According to PET-MAD-S 1.6 (machine-learned potential), GaAl3N4 (Amm2, no. 38) has a conventional cell volume of 170.9 Å³ and a number of atoms in the cell of 16.
At the hybrid DFT (HSE06) level, La2(CO3)3 (R-3c, no. 167) shows a conventional cell volume (hexagonal axes) of 1559 Å³ and a number of atoms in the cell of 84.
According to rev-vdW-DF2, MoWTe4 (P-3m1, no. 164) has a volume of the unit cell (12 atoms) of 305.1 Å³.
At the hybrid DFT (HSE06) level, Ti5VAu2 (P-4m2, no. 115) shows a volume of the unit cell of 127.5 Å³ and a number of formula units Z of 1.
According to DFT (r2SCAN), In3GaN4 (Pm, no. 6) has a conventional cell volume of 115.7 Å³ and a number of atoms in the cell of 8.
At the DFT (r2SCAN) level, Mg2Ga5Al (Pbam) shows a unit cell volume (16 atoms) of 282.2 Å³ and a volume per atom of 17.64 Å³.
According to MACE-MPA-0 (machine-learned potential), SrAs2Se2S2 (P1, no. 1) has a unit cell volume of 204.4 Å³ and a number of formula units Z of 1.
According to DFT (r2SCAN), GdPtAl (Pnma) has a unit cell volume of 239.6 Å³ and a number of atoms in the cell of 12.
At the HISS level, TaV2SiC4 (P3m1) shows a cell volume V (Z = 1) of 91.78 Å³.
At the DFT (r2SCAN) level, half-Heusler MgCuBi shows a volume of the conventional unit cell of 257.3 Å³ and a number of atoms in the cell of 12.
At the PET-OMat-S (machine-learned potential) level, beta-Nb2C (P-31m) shows a cell volume V (9 atoms) of 128.4 Å³ and a volume per atom of 14.27 Å³.
At the MS0 level, In3O (P6322, no. 182) shows a unit-cell volume (8 atoms) of 165.1 Å³ and a volume per atom of 20.64 Å³.
According to SevenNet-l3i5+D3(BJ) (machine-learned potential), CsNaHgO2 (I4mm, no. 107) has a unit cell volume (Z = 2) of 238.9 Å³.
At the r²SCAN+rVV10 level, C10H2F6 (P21/c, no. 14) shows a unit cell volume of 757.4 Å³ and a number of formula units Z of 4.
At the hybrid DFT (HSE06) level, BaAg2AlS4 (I-42m) shows a unit cell volume (16 atoms) of 367.7 Å³ and a volume per atom of 22.98 Å³.
According to PET-MAD-S 1.6 (machine-learned potential), Sc8TeS3 (I4mm, no. 107) has a volume of the conventional unit cell (24 atoms) of 528.3 Å³ and a volume per atom of 22.01 Å³.
According to PBEsol+U+D3(BJ), Cd2BiSbO6 (R-3, no. 148) has a volume of the unit cell (hexagonal axes, 30 atoms) of 402.9 Å³.
At the DFT (r2SCAN) level, Li11Be2N5 (R3m, no. 160) shows a unit-cell volume (hexagonal axes, Z = 3) of 489.8 Å³.
According to DFT (r2SCAN), SmBi3O6 (R3) has a volume of the unit cell (hexagonal axes, Z = 3) of 486.9 Å³.
At the PET-OMat-S+D3(BJ) (machine-learned potential) level, C4H4TlI3N2 (P-1, no. 2) shows a unit cell volume (28 atoms) of 575.7 Å³.
At the SevenNet-0 (machine-learned potential) level, Pb2TiZrO6 (P4mm, no. 99) shows a unit cell volume of 143.6 Å³ and a number of formula units Z of 1.
According to PBE+D3(BJ), NiOsCl6 (C2, no. 5) has a cell volume V of 353.3 Å³, a number of atoms in the cell of 16 and a volume per atom of 22.08 Å³.
According to DFT (r2SCAN), MgMnV(BO3)2 (Pnn2) has a volume of the conventional unit cell (Z = 2) of 216.7 Å³.
According to DFT-PBEsol, cubic CdTiO3 has a unit cell volume of 56.64 Å³ and a number of formula units Z of 1.
At the PET-OMat-S (machine-learned potential) level, Li3AgLu4S8 (P-3m1, no. 164) shows a unit cell volume of 322.4 Å³ and a number of formula units Z of 1.
According to PET-OMat-S+D3(BJ) (machine-learned potential), Cd2HgS3 (Cmc21) has a volume of the unit cell of 611.2 Å³, a number of formula units Z of 4 and a volume per atom of 25.47 Å³.
According to BLYP, zinc-blende SnC has a unit cell volume of 142.2 Å³, a number of atoms in the cell of 8 and a volume per atom of 17.78 Å³.
At the BLYP level, anatase-type SnO2 shows a unit cell volume (Z = 4) of 175.9 Å³ and a volume per atom of 14.66 Å³.
According to DFT (r2SCAN), CaEu4Br4F6 (I4mm, no. 107) has a conventional cell volume (Z = 2) of 603.3 Å³ and a volume per atom of 20.11 Å³.
According to r²SCAN+rVV10, NaLi3Ag2Sb2 (P-4m2, no. 115) has a volume of the unit cell of 150.2 Å³ and a number of formula units Z of 1.
According to DFT (r2SCAN), TiMnFe4 (F-43m, no. 216) has a volume of the conventional unit cell of 309.1 Å³ and a number of formula units Z of 4.
According to DFT (r2SCAN), EuTiCr3As5 (R3m) has a unit cell volume (hexagonal axes, 30 atoms) of 562.5 Å³.